| Formula | Space group | Functional | Average distance between Ca and its 5 nearest neighbours [Å] |
|---|---|---|---|
| Ca6S5 | C2/m, monoclinic | r2SCAN | 2.846 |